CaMg5In6 in Immm was studied in DFT (r2SCAN), where its 450 nm reflectance equals 77 %, its 550 nm reflectance equals 76 %, its 633 nm reflectance equals 77 % and its 650 nm reflectance equals 77 %.